Computed values

1. Zn2HgTe3 (space group Cc): r2SCAN+rVV10 unit-cell volume 722.2 Å³, number of atoms in the cell 24
2. ZrGaSc2ZnN5 (space group P3m1): DFT-r2SCAN cell volume V 117.4 Å³, number of formula units Z 1, volume per atom 11.74 Å³